Computed values

We ran strained cells' levels (r²SCAN, without spin-orbit coupling) on tetradymite (Bi₂Te₂S) (temperature: 600, bands: hse06, carriers: holes, doping: 19) and found that its holes' deformation potential is 4.7 eV.